First-principles data

compound	space group	theory	result
ZrIrSi	Pnma, orthorhombic	r2SCAN	unit cell volume 192.5 Å³; number of atoms in the cell 12
AuIn3As2Se2	P-4m2	r2SCAN	unit cell volume 224.9 Å³; number of formula units Z 1
Sb2O3	Fdd2	r2SCAN	conventional cell volume 886.2 Å³; number of atoms in the cell 40
Pb2Sn2S3Se	R-3m	PET-OMAD-S (machine-learned potential)	cell volume V (hexagonal axes, 24 atoms) 608.5 Å³; volume per atom 25.36 Å³